Computed values

- RbLi(BH4)2 (Cmc21): r2SCAN average ion-clamped dielectric constant 2.44